{"compound": "Ni6InTe2", "space_group": "Cmcm", "method": "r²SCAN+rVV10", "magnetic moment per formula unit [μB]": 0.00}